Crystal & Space group & Method & Result \\
\hline
tetragonal Ca₂SrHf₂O₇ & I4/mmm, No. 139 & DFT (PBEsol) & lowest optical phonon at the zone centre (negative if imaginary) -117.0 cm⁻¹; mean electronic relative permittivity 4.294; long-wavelength refractive index (mean over directions) 2.072; birefringence (extraordinary less ordinary index) 0.032 \\
tetragonal ordered In₀.₈Ga₀.₂As & I4̄, No. 82 & r2SCAN meta-GGA & lowest optical phonon at the zone centre (negative if imaginary) 64.89 cm⁻¹ \\
SeO3 & P21/c & optPBE-vdW & lowest optical phonon at the zone centre (negative if imaginary) 41.80 cm⁻¹ \\
cubic RbKNaSb & F4̄3m, No. 216 & WC & lowest optical phonon at the zone centre (negative if imaginary) 61.48 cm⁻¹ \\